First-principles data

Formula; Symmetry; Functional; Result
orthorhombic Sn₃NiV₁₂; Pmmm; r²SCAN; "mean Bader charge (V) 0.43 e; mean Bader charge (Ni) -1.32 e; mean Bader charge (Sn) -1.26 e"
trigonal HgAs₂; P3̄m1; r²SCAN+rVV10; "mean Bader charge (Hg) 0.00 e; mean Bader charge (As) 0.00 e"
tetragonal CoFe₄V₅; P4/mmm; r²SCAN; "mean Bader charge (V) 0.84 e; mean Bader charge (Fe) -0.82 e; mean Bader charge (Co) -0.92 e"
C44H26; P-1; r²SCAN+rVV10; "mean Bader charge (C) -0.03 e; mean Bader charge (H) 0.05 e"
orthorhombic WV₂Si₆; C222; r²SCAN; "mean Bader charge (V) 0.91 e; mean Bader charge (W) 0.11 e; mean Bader charge (Si) -0.32 e"
CaLaPd4Ge2; P-6m2; r²SCAN; "mean Bader charge (Ca) 1.43 e; mean Bader charge (La) 1.61 e; mean Bader charge (Pd) -0.71 e; mean Bader charge (Ge) -0.10 e"
K3ScU2Se6; C2/m; r²SCAN+rVV10; "mean Bader charge (K) 0.79 e; mean Bader charge (Sc) 1.80 e; mean Bader charge (U) 1.84 e; mean Bader charge (Se) -1.31 e"
orthorhombic ScSeBr; Pmmn; r²SCAN+rVV10; "mean Bader charge (Sc) 1.84 e; mean Bader charge (Se) -1.19 e; mean Bader charge (Br) -0.66 e"
orthorhombic BeMgO₂; Pna2₁; r²SCAN; "mean Bader charge (Mg) 1.73 e; mean Bader charge (Be) 1.76 e; mean Bader charge (O) -1.74 e"
cubic Ga₄AgMg; F4̄3m; r²SCAN; "mean Bader charge (Mg) 1.54 e; mean Bader charge (Ag) -0.17 e; mean Bader charge (Ga) -0.34 e"
monoclinic Ag₄SF₃; P2/c; r²SCAN; "mean Bader charge (Ag) 0.71 e; mean Bader charge (S) -0.55 e; mean Bader charge (F) -0.76 e"
hexagonal LaTe; P6₃/mmc; r²SCAN+rVV10; "mean Bader charge (La) 1.43 e; mean Bader charge (Te) -1.43 e"
orthorhombic In₄IrRhBa₂; Amm2; r²SCAN; "mean Bader charge (Ba) 1.20 e; mean Bader charge (Rh) -1.10 e; mean Bader charge (Ir) -1.42 e; mean Bader charge (In) 0.03 e"
monoclinic SnBaI₄; C2/m; r²SCAN+rVV10; "mean Bader charge (Ba) 1.49 e; mean Bader charge (Sn) 0.98 e; mean Bader charge (I) -0.62 e"
rhombohedral MgAgF₃; R3̄; r²SCAN; "mean Bader charge (Ag) 0.78 e; mean Bader charge (Mg) 1.79 e; mean Bader charge (F) -0.86 e"
orthorhombic MgAg₅S₄; Immm; r²SCAN; "mean Bader charge (Ag) 0.42 e; mean Bader charge (Mg) 1.70 e; mean Bader charge (S) -0.95 e"